Simulation summary

Compound	Space group	Method	Result
strontium bismuth telluride (Sr8Bi2Te5)	I4/mmm, #139	r2SCAN+rVV10	formation energy -1.61 eV per atom
ordered W0.25Mo0.75Te0.5SeS0.5	P3m1, #156	r2SCAN+rVV10	imaginary part of the dielectric constant due to interband transitions at 3 eV 15; imaginary part of the dielectric constant due to interband transitions at 5 eV 14